r2SCAN+rVV10 run on bromine trifluoride (BrF3) [P2_12_12_1] finished: cell volume V (16 atoms) = 243.2 Å³
r²SCAN run on Zr3InC [Pm-3m] finished: unit cell volume (Z = 1) = 95.28 Å³
r2SCAN+SOC run on In5GaAs4Sb2 [P3m1] finished: unit-cell volume (Z = 1) = 356.5 Å³
r2SCAN+U+rVV10 run on Nb2VO7 [P2_1/c] finished: unit-cell volume = 449.6 Å³, number of atoms in the cell = 40
r²SCAN run on TiCoGe [Pnma] finished: cell volume V (Z = 4) = 162.9 Å³
HSE06 run on CaMnTc2O6 [Pc] finished: cell volume (Z = 2) = 225.8 Å³, volume per atom = 11.29 Å³
LDA run on Sc2AlC MAX phase finished: volume of the conventional unit cell (8 atoms) = 133.6 Å³, volume per atom = 16.70 Å³
PBEsol run on YSc2GaN4 [P1] finished: unit-cell volume (16 atoms) = 189.2 Å³
r²SCAN run on CaMg2NSb [P4/mmm] finished: unit-cell volume (Z = 1) = 92.99 Å³
PBEsol run on cubic K2PtBr6 [Fm-3m] finished: unit cell volume (Z = 4) = 1076 Å³
PBEsol run on Ti3C2 [P-3m1] finished: unit cell volume = 58.83 Å³, number of atoms in the cell = 5, volume per atom = 11.77 Å³
HSE06+D3 run on AgIn3As2S2 [P-4m2] finished: unit-cell volume = 204.0 Å³, number of atoms in the cell = 8
PBE run on Sr2CoReO6 [I4/m] (remark: not the ground state) finished: conventional cell volume (20 atoms) = 249.8 Å³, volume per atom = 12.49 Å³
r2SCAN+D4 run on Ta4SeS [P4/nmm] finished: volume of the conventional unit cell = 217.3 Å³, number of formula units Z = 2
PET-OMat-S (machine-learned potential) run on MnFeNi2 [I-4m2] finished: volume of the conventional unit cell = 88.32 Å³, number of atoms in the cell = 8
r²SCAN run on WMo4TcC6 [P-62m] finished: unit cell volume (12 atoms) = 123.0 Å³, volume per atom = 10.25 Å³
r²SCAN run on Ti5FeSn3 [Pbcm] finished: volume of the unit cell = 643.3 Å³, number of atoms in the cell = 36, volume per atom = 17.87 Å³
r²SCAN run on ZrTiC [R3m] finished: unit cell volume (hexagonal axes, 9 atoms) = 136.5 Å³
PBEsol run on ZrAuCd4 [P6/mmm] finished: unit cell volume (6 atoms) = 118.5 Å³
PBEsol run on Ag7Cu2 [P-1] finished: cell volume V = 139.9 Å³, number of formula units Z = 1
r²SCAN run on Ni8Zn3Ga3Sn10 [R3m] finished: volume of the conventional unit cell (hexagonal axes, Z = 3) = 1283 Å³
r2SCAN+rVV10 run on Sc4Bi3 [I-43d] finished: cell volume (Z = 4) = 699.2 Å³
r2SCAN+rVV10 run on TaBSe [R-3m] finished: unit cell volume (hexagonal axes, Z = 6) = 271.3 Å³, volume per atom = 15.07 Å³
PBEsol run on Cd2Re2O7 [Fd-3m] finished: unit-cell volume = 1082 Å³, number of atoms in the cell = 88
PBEsol run on Mg3CoSi2O8 [Pmc2_1] finished: volume of the conventional unit cell (Z = 2) = 289.1 Å³, volume per atom = 10.32 Å³
r2SCAN+rVV10 run on CaIrBe [P4/nmm] finished: volume of the unit cell = 123.5 Å³, number of formula units Z = 2
LDA run on Ba2MgAl2As4 [C2/m] finished: unit cell volume = 437.2 Å³, number of atoms in the cell = 18, volume per atom = 24.29 Å³
r²SCAN run on LaInTe2 [R3m] finished: cell volume V (hexagonal axes) = 458.3 Å³, number of atoms in the cell = 12, volume per atom = 38.19 Å³
LDA run on In5As4Sb [R3m] finished: unit cell volume (hexagonal axes) = 865.0 Å³, number of formula units Z = 3
HSE06 run on CuMg2AlSe4 [I-4] finished: unit cell volume (Z = 2) = 385.8 Å³
r2SCAN+rVV10 run on cadmium selenide (CdSe) [R3m] finished: unit-cell volume (hexagonal axes, 18 atoms) = 511.2 Å³
MACE-MPA-0+D3(BJ) (machine-learned potential) run on IrIn6O12 [R-3] finished: unit cell volume (hexagonal axes, 57 atoms) = 713.1 Å³